Calculated properties

r2SCAN+rVV10 run on TiSi₂(010) (Fddd) on PrOBr(001) (P4/nmm) (remark: this method failed a lab check: work of separation) finished: work of separation = 0.304 J/m²